Calculated properties

Calculations on SnBi2Se2S (space group Imm2) with PBE yield a unit-cell volume (12 atoms) of 329.4 Å³. Calculations on Hf2Mn3Ir (space group R-3m) with optPBE-vdW (remark: not the ground state; doubtful) yield a unit-cell volume (hexagonal axes) of 271.9 Å³, a number of atoms in the cell of 18 and a volume per atom of 15.10 Å³. With r2SCAN, we obtain for Ga3Al3As2Sb4 (space group Cm) a unit-cell volume of 645.8 Å³, a number of atoms in the cell of 24 and a volume per atom of 26.91 Å³. With MACE-MPA-0 (machine-learned potential), we obtain for Zr3N2S (space group P6_3/mmc) a unit-cell volume (Z = 2) of 168.6 Å³. Calculations on Pb2ZnSSe2 (space group Cm) with MACE-MPA-0 (machine-learned potential) yield a unit-cell volume (12 atoms) of 348.7 Å³. With r2SCAN, we obtain for Ag7Au2 (space group P-31m) a unit-cell volume (9 atoms) of 155.9 Å³. With r2SCAN, we obtain for SrHOF (space group P63mc) a unit-cell volume (8 atoms) of 106.3 Å³ and a volume per atom of 13.29 Å³. Calculations on Sr2SCl2 (space group P63mc) with r2SCAN yield a unit-cell volume (Z = 2) of 303.3 Å³.